Simulation summary

CsCl-type GdRh by r2SCAN+D4 → spin moment of Gd 7.08 μB, spin moment of Rh 0.34 μB
Ca4GdO(BO3)3 [Cm] by r2SCAN+D4 → spin moment of Gd 6.84 μB